First-principles data

Crystal & Symmetry & Theory & Result \\
\hline
C4 O1 Sc1 Ti4 & I4/m & r²SCAN & unit cell volume 208.6 Å³; number of formula units Z 2; volume per atom 10.43 Å³ \\
Pd1 V2 & P4/nmm & GAM & unit cell volume (Z = 2) 85.67 Å³ \\
barium metagermanate & P2_12_12_1 & rigid-ion Morse (force field) & unit cell volume (20 atoms) 352.5 Å³ \\
Au4 Ca1 La1 Pd6 & Immm & PBEsol & unit cell volume 449.2 Å³; number of atoms in the cell 24 \\
KRuF6 & R-3m & r2SCAN+rVV10 & unit cell volume (hexagonal axes) 343.0 Å³; number of formula units Z 3 \\
O8 Sr1 V2 Zr1 & P-3m1 & PBEsol & unit cell volume 186.0 Å³; number of atoms in the cell 12 \\
N2 W1 Zn1 & P6_3mc & PBEsol & unit cell volume (8 atoms) 84.00 Å³ \\
Ge6 Si5 Ta1 & C222 & PET-OMat-S (machine-learned potential) & unit cell volume (Z = 2) 547.5 Å³; volume per atom 22.81 Å³ \\
Cu1 Ni1 & P-6m2 & PBE & unit cell volume (Z = 1) 22.73 Å³ \\
Al1 Co1 Ru1 Ta1 & F-43m & PBEsol & unit cell volume 218.7 Å³; number of formula units Z 4 \\
zircon-type scandium orthoarsenate & I4_1/amd & r2SCAN+rVV10 & unit cell volume 274.6 Å³; number of atoms in the cell 24 \\
Cu1 Hf1 In1 Te3 & Pnma & r2SCAN+rVV10 & unit cell volume 668.9 Å³; number of atoms in the cell 24 \\
Au1 Cu1 Sn2 & P-3m1 & PET-OMat-S (machine-learned potential) & unit cell volume (Z = 3) 259.3 Å³; volume per atom 21.61 Å³ \\
Y1 Zn2 & Fd-3m & r²SCAN & unit cell volume (24 atoms) 451.4 Å³ \\
Pd5 Sn2 & Ibam & PET-OMAD-S (machine-learned potential) & unit cell volume 458.9 Å³; number of formula units Z 4; volume per atom 16.39 Å³ \\
Mo1 N4 Zr3 & P-6m2 & PET-OMAD-S (machine-learned potential) & unit cell volume (8 atoms) 89.43 Å³ \\